* MgGa₂SnAs₄ (#121), at T = 600 K: r2SCAN+rVV10 frequency below which heat is carried in 100 nm grains (50%) 55 cm-1, frequency below which heat is carried in 100 nm grains (90%) 133 cm-1
* A15 Cr₃Ge, (111)-plane biaxial strain: -3%: r²SCAN (remark: doubtful: the average over energy may be far from the value at the Fermi level itself, and can even change the other way) density of states within about 0.2 eV of the Fermi level 0.689 states/eV per atom
* R-3 CaSnO3(01-12) on R-3m RbSmO2(0001): r2SCAN+rVV10 work of separation 0.26 J/m², shortest distance across 3.13 Å, interface dipole 0.88 eV
* ZrAsP (#129): r²SCAN calculated band gap 0.00 eV